- trigonal Cd3STe2 [P3m1]: r2SCAN+rVV10 specific heat capacity at room temperature 0.231 kJ/(kg K)
- α-Zn2V2O7 [C2/c]: r2SCAN specific heat capacity at room temperature 0.593 kJ/(kg K)
- sulvanite-type copper tantalum sulfide: r2SCAN specific heat capacity at room temperature 0.366 kJ/(kg K)
- chalcopyrite zinc tin antimonide: r2SCAN+rVV10 specific heat capacity at room temperature 0.226 kJ/(kg K)
- monoclinic lanthanum oxyorthosilicate [C2/c]: r2SCAN specific heat capacity at room temperature 0.392 kJ/(kg K)
- orthorhombic BaO4Sr3 [Cmmm]: r2SCAN specific heat capacity at room temperature 0.400 kJ/(kg K)
- tetragonal Bi2OS2 [P4/nmm]: r2SCAN+rVV10 specific heat capacity at room temperature 0.236 kJ/(kg K)
- L-FMg2N: r2SCAN specific heat capacity at room temperature 0.967 kJ/(kg K)
- rhombohedral Al7GaO12 [R-3]: r2SCAN specific heat capacity at room temperature 0.727 kJ/(kg K)